First-principles data

BaPd2Ga2 (I4/mmm) / r2SCAN / volume of the conventional unit cell 221.3 Å³ / number of atoms in the cell 10 / volume per atom 22.13 Å³
AlAs2Bi2Ga3 (Pm) / PET-MAD-S 1.6 (machine-learned potential) / volume of the conventional unit cell 218.2 Å³ / number of formula units Z 1
AlNbO4 (I-4m2) / PET-OMat-S (machine-learned potential) / volume of the conventional unit cell (Z = 2) 143.0 Å³
AlPt3Sr3 (Cmcm) / r2SCAN / volume of the conventional unit cell (28 atoms) 694.1 Å³ / volume per atom 24.79 Å³
Al3Cu (Pm-3m) / EAM (force field) / volume of the conventional unit cell 54.86 Å³ / number of formula units Z 1
Mn2O4Y (C2/c) / SevenNet-l3i5 (machine-learned potential) (remark: not the ground state) / volume of the conventional unit cell (Z = 4) 377.3 Å³ / volume per atom 13.47 Å³
AlIn2N4Y (P2/m) / PET-OMAD-S (machine-learned potential) / volume of the conventional unit cell 96.35 Å³ / number of atoms in the cell 8
AsO8VY2 (I-4m2) / PBEsol / volume of the conventional unit cell 313.4 Å³ / number of atoms in the cell 24
AsGaGeSr2 (P21/m) / r2SCAN+rVV10 / volume of the conventional unit cell (Z = 2) 290.4 Å³ / volume per atom 29.04 Å³
Pd3W (P63/mmc) / r2SCAN+rVV10 / volume of the conventional unit cell (Z = 2) 117.7 Å³
GeSe2 (P-3m1) / optB86b-vdW / volume of the conventional unit cell (3 atoms) 68.88 Å³
As (R-3m) / HSE06+D3(BJ) / volume of the conventional unit cell (hexagonal axes) 608.1 Å³ / number of atoms in the cell 24 / volume per atom 25.34 Å³
K2Li2O4Pt (C2/m) / r2SCAN+D3(BJ)-ATM / volume of the conventional unit cell (18 atoms) 213.8 Å³
O13P2Pb4Sn2 (Imm2) / PBEsol / volume of the conventional unit cell 520.1 Å³ / number of atoms in the cell 42
Zn4SiS6 (Cc) / PBE (remark: doubtful: the cell isn't fully relaxed) / volume of the conventional unit cell 890.7 Å³ / number of atoms in the cell 44
Cl3HoTb (C2/m) / r2SCAN+rVV10 / volume of the conventional unit cell (Z = 4) 504.8 Å³ / volume per atom 25.24 Å³
CuIr6Rh5 (Immm) / r2SCAN / volume of the conventional unit cell 331.7 Å³ / number of formula units Z 2 / volume per atom 13.82 Å³
In2La2Se3Te (Pm) / PBEsol / volume of the conventional unit cell 212.6 Å³ / number of atoms in the cell 8
Cu2Se2Tl (I4/mmm) / PET-OMat-S (machine-learned potential) / volume of the conventional unit cell (Z = 2) 215.3 Å³
AlAsGa2N4 (P-42m) / SevenNet-l3i5 (machine-learned potential) / volume of the conventional unit cell 97.35 Å³ / number of atoms in the cell 8
AuCaSb (P63mc) / PBEsol / volume of the conventional unit cell (6 atoms) 142.3 Å³
B2S6SnTi (R-3) / PET-OMat-S (machine-learned potential) / volume of the conventional unit cell (hexagonal axes) 611.0 Å³ / number of atoms in the cell 30 / volume per atom 20.37 Å³
Na3SSe3V (R3m) / r2SCAN / volume of the conventional unit cell (hexagonal axes) 1023 Å³ / number of atoms in the cell 24
GeMoSi5Ti2 (C2) / PBEsol / volume of the conventional unit cell (Z = 2) 249.1 Å³
AgAuSe (P21/m) / HSE06 / volume of the conventional unit cell 162.2 Å³ / number of formula units Z 2
Hf2TiSe3Te3 (Cm) / PBE+D3(BJ) / volume of the conventional unit cell 456.2 Å³ / number of formula units Z 2 / volume per atom 25.35 Å³
Fe6MnNi (P4/mmm) / PBEsol / volume of the conventional unit cell (Z = 1) 87.25 Å³
MgCdSn2O6 (Cm) / PBE / volume of the conventional unit cell 273.3 Å³ / number of atoms in the cell 20
AsGa2In3Sb4 (R3m) / WC / volume of the conventional unit cell (hexagonal axes) 942.6 Å³ / number of formula units Z 3
Bi2GaInO6 (P-6m2) / PBE / volume of the conventional unit cell 151.2 Å³ / number of formula units Z 1 / volume per atom 15.12 Å³
TiCo6Ge5 (Cmmm) / SevenNet-l3i5 (machine-learned potential) (remark: doubtful: it relaxed to a cell whose proportions differ from the given one's by over 8%) / volume of the conventional unit cell 296.9 Å³ / number of formula units Z 2
Ag2ScZn (Fm-3m) / mBEEF / volume of the conventional unit cell 280.6 Å³ / number of atoms in the cell 16 / volume per atom 17.53 Å³